Calculated properties

PdY in Pnma, #62; DFT-r2SCAN; CIELAB lightness L*: 76; redness (a*): 1; CIELAB b*: 6; C*: 6
Ca2LaSe4Sr in P2/m, #10; r²SCAN+rVV10; CIELAB lightness L*: 39; redness (a*): -3; CIELAB b*: -11; C*: 11
Pd9Zn2Bi in P4/mmm; DFT-r2SCAN; CIELAB lightness L*: 84; redness (a*): 0.00; CIELAB b*: 1; C*: 1
ordered HfGa0.5Al0.5 in P21/m, #11; DFT-r2SCAN; CIELAB lightness L*: 74; redness (a*): 1; CIELAB b*: 4; C*: 4